First-principles data

Na₂S₅Si₂ in No. 63; r²SCAN shifted to the HSE06 gap; refractive index along the a axis at 589 nm: 2.12; refractive index at 589 nm for light polarized along b: 2.10; refractive index nc at 589 nm: 2.09
Ga₃Os in No. 136; r²SCAN shifted to the HSE06 gap; calculated onset–gap separation (E_onset − E_gap): 0.40 eV; optical absorption edge at 10 μm⁻¹ (direct transitions only): 1.99 eV; direct contribution to the absorption coefficient at 589 nm: 19 per μm; ideal solar cell efficiency for a 0.5 μm thick absorber with direct absorption only: 21.4 %
Sb contact on InGaP₂(110); DFT (r2SCAN); interfacial energy: 0.591 J/m2
GeK₂O₁₂Te₃ in No. 166; DFT (r2SCAN); mean Bader effective charge QB of K: 0.91 e; mean Bader effective charge QB of Ge: 2.63 e; mean Bader effective charge QB of Te: 3.51 e; mean Bader effective charge QB of O: -1.25 e
AgAuSb₂Te₂ in No. 8; DFT (r2SCAN); average volume per atom: 28.7 Å³ per atom
NbAs(001) [I4₁md]/PdCoO₂(0001) [R3̄m] stack; r²SCAN+rVV10; closest atomic contact across the interface: 2.51 Å
AsLaRh₂ in No. 63; DFT (r2SCAN); plasma frequency ωp: 3.10 eV; Fermi-surface rms average of vF: 4.15 ×10⁵ m/s; ρ0 × λ: 23.1 ×10⁻¹⁶ Ω m²; min. plasma freq.: 2.44 eV; maximum plasma frequency: 3.94 eV; product of resistivity and electron mean free path along the most favourable axis: 14.9 ×10⁻¹⁶ Ω m²
O₂₄P₆TiV₃ in No. 146; r²SCAN+U shifted to the HSE06 gap; refractive index n (λ → ∞): 2.05; high-frequency dielectric constant ε∞: 4.22; index of refraction at 589 nm: 2.50; optical birefringence (λ → ∞): 0.013; birefringence at 589 nm: 0.092; optical absorption edge at 1 μm⁻¹ (direct transitions only): 2.08 eV
CuFe₂Zr₃, thin (110)-oriented layer, approximately 9 Å thick, with Ag on the outermost Cu sites; hybrid DFT (HSE06); DOS near EF (about ±0.2 eV): 0.564 states/eV per atom
YGaAl3N5 in Imm2; DFT-PBEsol; reciprocal of the direction-averaged inverse hole effective mass: 1.196 mₑ
AcSSe in No. 14; r²SCAN+rVV10 shifted to the HSE06 gap; calculated onset–gap separation (E_onset − E_gap): 1.34 eV; optical absorption edge at 10 μm⁻¹ (direct transitions only): 2.13 eV; direct contribution to the absorption coefficient at 589 nm: 2.0 per μm; ideal solar cell efficiency for a 0.5 μm thick absorber with direct absorption only: 5.0 %
CrO₅P in No. 9; r²SCAN+U; average volume per atom: 13.3 Å³ per atom